Computed values

Within DFT-r2SCAN, HfNbCu2 [#221] is found to have a unit cell volume (16 atoms) of 252.5 Å³.
Within DFT-r2SCAN, ordered FeGa1.5Al2.5 [#57] is found to have a unit cell volume (80 atoms) of 1193 Å³.